Computed values

crystal, symmetry, case, theory, remark, surface energy per unit area [J/m^2]
Al4Nb2Sc(112), I4/mmm, -, DFT-PBEsol, -, 1.91
monoclinic aluminium niobate(40-1), C2/m, -, DFT-r2SCAN, -, 0.90
ZnCd2MgTe4(103), I-42m, -, DFT-r2SCAN, -, 0.45
ReBa2N3(001), Cmce, -, DFT-r2SCAN, -, 0.47
UMoO6, P21/c, (001) surface, DFT-r2SCAN, -, 0.39
AlGaInMnTi4(201), Pmmm, -, DFT-r2SCAN, -, 1.51
TaAg3Te4(100), Pm, -, DFT-r2SCAN, -, 0.04
Al5Co6Fe(010), Cmmm, -, DFT-r2SCAN, -, 2.12
PdTa11Si24(110), C2, -, DFT-r2SCAN, -, 1.96
Nb3InO6(0001), P-62m, -, DFT-r2SCAN, -, 0.07
Zr4N5H, Cm, (201) surface, DFT-PBEsol, -, 1.26
GaNi5Fe2(012), Fmmm, -, DFT-r2SCAN, -, 2.01
Fe4ZrP2(001), P4_2/mnm, "outermost layer Fe4ZrP2, subsurface Fe4ZrP2", DFT-r2SCAN, -, 2.10
Mg2AgInS4, Cm, "(010) surface, 8.1 Å film", DFT-r2SCAN, -, 0.51
PtLa(110), Fm-3m, thickness t = 4.2 Å, sX-LDA, doubtful: it includes the strain energy of another functional's geometry, 1.05
nickeline (nickel monoarsenide), P6_3/mmc, "(10-11) slab, NSP calculation", DFT-r2SCAN, -, 0.89